## RuRhZnSb (P4/nmm)
r²SCAN results
density ρ: 10.86 g/cc
cohesive energy: 4.22 eV atom⁻¹
density of states at the Fermi energy: 0.34 per eV per atom